CaBeSe2 [I-42d] by LDA → unit cell volume 326.7 Å³, number of atoms in the cell 16
Tl3S2 [P21, No. 4] by r²SCAN+rVV10 → cell volume (Z = 4) 574.0 Å³
PbSi6C [P3m1, No. 156] by GFN1-xTB (tight binding) → volume of the conventional unit cell 161.8 Å³, number of atoms in the cell 8
TiNb10Cu [P4/nmm, No. 129] by r2SCAN → conventional cell volume (Z = 2) 417.6 Å³
V3CoN2 [P63/mmc, No. 194] by r2SCAN (remark: doubtful) → volume of the conventional unit cell (Z = 2) 122.0 Å³
alpha-CuAlCl4 by r²SCAN+D4 → unit cell volume 285.1 Å³, number of atoms in the cell 12
HfSn3S4Se4 [Cm] by r²SCAN+D3(BJ) → cell volume V 593.6 Å³, number of atoms in the cell 24, volume per atom 24.73 Å³
HfO2 [Pca21] by r2SCAN → cell volume V 131.7 Å³, number of formula units Z 4
TiW2 [C2/m, No. 12] by EAM (force field) → unit cell volume (12 atoms) 198.2 Å³
Cd3STe2 [I-4m2, No. 119] by PET-MAD-S 1.6 (machine-learned potential) → unit cell volume (Z = 2) 380.2 Å³
Sc2MgAl2Si2 [C2/m, No. 12] by PBE → cell volume 251.7 Å³, number of formula units Z 2
PbSeS [Pmn21, No. 31] by SG4 → unit cell volume 173.3 Å³, number of formula units Z 2